a Cs₂TcF₆(112̄0) slab (space group P3̄m1, trigonal) (6.2 Å film) was studied in HSE06, where its calculated Eg equals 0.00 eV. CoCr₂SeS₃ (space group Imm2, orthorhombic) (at 300 K) was studied in r2SCAN, where its lattice thermal conductivity κL equals 17 W m⁻¹ K⁻¹, its isotope-pure lattice thermal conductivity (LTC) equals 18 W m⁻¹ K⁻¹, its lattice thermal conductivity including grain-boundary scattering (100 nm grains) equals 6.8 W m⁻¹ K⁻¹, its phonon thermal diffusivity equals 8.4 mm²/s, its isochoric volumetric heat capacity equals 2.05 MJ/(m³ K) and its heat-capacity-weighted anharmonic linewidth-to-frequency ratio in percent equals 0.53. Within r2SCAN, the (001) surface of Cu2MgSnS4 (space group I-42m) (ending in half a plane of Cu over 2 S) is found to have a vertical relaxation of surface copper (negative towards the centre of the slab) of -1.04 Å. Al₃Ga₅C₆ (space group Pm, monoclinic) was studied in PET-OMat-S (machine-learned potential), where its modulus of rigidity (Hill average) equals 96.55 GPa, its isotropic Young's modulus in the Voigt–Reuss–Hill (VRH) scheme equals 235.8 GPa, its highest Gamma-point phonon wavenumber of the calculated cell equals 712.2 cm⁻¹, its excess enthalpy over a mechanical mixture of R3̄m Al₄C₃ and R3̄m Ga₄C₃ equals 11.56 meV atom⁻¹, its VRH Poisson's ratio equals 0.221 and its longitudinal wave speed cL in a polycrystal equals 7.451 km s⁻¹. BaPbCdBr₆ (space group P3̄1c, trigonal) was studied in r2SCAN+rVV10, where its average atomic basin volume of barium from Bader analysis equals 29.1 Å³, its average atomic basin volume of lead from Bader analysis equals 25.3 Å³, its average atomic basin volume of cadmium from Bader analysis equals 17.0 Å³ and its average atomic basin volume of bromine from Bader analysis equals 41.3 Å³. Within r2SCAN, Ca₂CoGe₂ (space group C2/m, monoclinic) is found to have a closest Co–Ge contact distance of 2.41 Å and a closest Ca–Ge contact distance of 2.98 Å. Within r2SCAN, CaIrZnAl (space group Amm2, orthorhombic) is found to have an imaginary part of the dielectric constant due to interband transitions at 3 eV of 10 and an imaginary part of the dielectric constant due to interband transitions at 5 eV of 4.1. Within r2SCAN, Sc₂Pt₂Al₃Si (space group Cm, monoclinic) is found to have a stiffness matrix element C11 of 255 GPa, a stiffness matrix element C12 of 72.9 GPa, a stiffness matrix element C13 of 75.4 GPa, a stiffness matrix element C22 of 251 GPa, a stiffness matrix element C23 of 118 GPa and a stiffness matrix element C33 of 182 GPa. V₂MoRu₃ (space group P4/mmm, tetragonal) was studied in r2SCAN + SOC, where its anisotropy constant K equals 0.052 MJ/m³, its magnetic anisotropy ΔE equals 0.014 meV per magnetic atom and its spin magnetisation equals 0.08 T. YMnAlO₅ (space group Pbam, orthorhombic) was studied in r2SCAN+U and HSE06, where its highest polar longitudinal optical phonon frequency equals 840 cm⁻¹. Within r2SCAN, BaS₃ (space group P4̄2₁m, tetragonal) is found to have an ordinary refractive index of 2.417 and a refractive index for polarisation parallel to the c-axis of 2.267. Within r2SCAN+rVV10, CoPtS₄ (space group P2/m, monoclinic) is found to have a shear modulus G of 43.4 GPa, a Young's modulus of 109 GPa, a negative ratio of transverse to axial strain of 0.25, a density of 6.48 g/cm3, an incompressibility K of 59.8 GPa and a universal anisotropic index of 2.6. Within r2SCAN, Rb₄AcPa₃O₁₂ (space group Im3̄m, cubic) is found to have a magnetization of 0.022 T and a DOS spin polarization at EF of 7 %. Within r2SCAN+U+rVV10, MoSe6ICl6 (space group P-1) is found to have an abs(CQ) for I of 2326 MHz and a highest nuclear quadrupole resonance frequency of iodine of 698 MHz. melt-quenched amorphous Si–Al–O–N (25.8 at.% Si, 13.3 at.% Al, 39.6 at.% O and 21.3 at.% N) was studied in r2SCAN+rVV10 (remark: a learned potential made the glass), where its electronic contribution to the dielectric constant equals 2.99 and its total static dielectric constant equals 7.02. Within r2SCAN, CsK(BF4)2 (space group R-3m) is found to have a me* of 0.57 m_0.